Calculations on Zr_Ni substitutional defect at the interface between NiSi(001) and Si(001) (1.12×10¹⁴ per cm²) with HSE (remark: another sort of site lies lower; an idealized interface; the same calculation in r2SCAN failed its lab check) yield an electron Schottky barrier height shift, doped minus undoped of -0.12 eV.